Computed values

Sn2AgMg3 (P4/mmm) / r²SCAN / hull distance: 108 meV per atom / cohesive energy: 2.52 eV atom⁻¹ / total DOS at the Fermi energy: 0.41 per eV per atom / unrenormalised electronic heat capacity coefficient: 5.76 mJ/(mol K²) / density: 5.33 g/cm³ / E_form (SOC): -0.098 eV atom⁻¹
Mo6GaGe (Pm-3) / PET-OMAD-S (machine-learned potential) / directionally averaged linear coefficient of thermal expansion (CTE) at room temperature: 6.342 ×10⁻⁶ K⁻¹ / overall Grueneisen parameter (T = 300 K): 1.702 / molar heat capacity at constant pressure and 300 K: 186.40 J/(mol K) / S_298.15: 225.44 J/(mol K)
ZnV4C2As (P-6m2), +0.75% [11-20] uniaxial strain / PBEsol+DMFT / coefficient of the T-linear term in the electronic heat capacity: 11.048 mJ/(mol K²)
rock-salt YTe (Fm-3m) / r2SCAN+rVV10 / hull distance: 35 meV per atom / cohesive energy: 4.97 eV atom⁻¹ / total DOS at the Fermi energy: 0.56 per eV per atom / unrenormalised electronic heat capacity coefficient: 2.64 mJ/(mol K²) / density: 6.22 g/cm³ / E_form (SOC): -1.534 eV atom⁻¹
IrZr3N (Cmcm) / r²SCAN / hull distance: 0.0 meV per atom / cohesive energy: 7.07 eV atom⁻¹ / total DOS at the Fermi energy: 0.50 per eV per atom / unrenormalised electronic heat capacity coefficient: 5.85 mJ/(mol K²) / density: 9.41 g/cm³ / E_form (SOC): -1.272 eV atom⁻¹
TaAlO4 (P21/c) / r²SCAN / phonon entropy at 50 K: 5.4 J/(mol K) / phonon entropy at 100 K: 19.8 J/(mol K) / phonon entropy at 200 K: 58.8 J/(mol K) / phonon entropy at 298 K: 96.0 J/(mol K) / phonon entropy at 600 K: 181.8 J/(mol K) / phonon entropy at 1000 K: 253.8 J/(mol K)
Pd8Mn (I4/mmm) / r2SCAN, harmonic / upper bound over lower bound of the lowest forbidden phonon frequency range (DFT-r2SCAN, 1 if there is none): 1 / r2SCAN zero-point vibrational energy: 27.3 meV per atom / r2SCAN vibrational entropy at 298 K: 318.6 J/(mol K)
rock-salt NbC (Fm-3m) / r2SCAN, quasi-harmonic to first order, at constant pressure, with the electrons' part, if any / C_p(300 K) from r2SCAN: 38.4 J/(mol K) [expt.: heat capacity 36.23 J/(mol K) (single crystal, 298 K)]
MoMnP2 (P63/mmc) / PBEsol+DMFT / coefficient of the T-linear term in the electronic heat capacity: 31.224 mJ/(mol K²)
chalcopyrite GaAs0.5P0.5 / r²SCAN / phonon entropy at 50 K: 5.2 J/(mol K) / phonon entropy at 100 K: 17.6 J/(mol K) / phonon entropy at 200 K: 40.6 J/(mol K) / phonon entropy at 298 K: 57.6 J/(mol K) / phonon entropy at 600 K: 90.6 J/(mol K) / phonon entropy at 1000 K: 115.6 J/(mol K)
Co4Cu3Al (Cm) / PBEsol+DMFT / coefficient of the T-linear term in the electronic heat capacity: 56.344 mJ/(mol K²)
Al2CoFe, (110) slab, thickness ≈ 8 Å, Ni substituted for the outermost Co / PBEsol+DMFT / coefficient of the T-linear term in the electronic heat capacity: 25.244 mJ/(mol K²)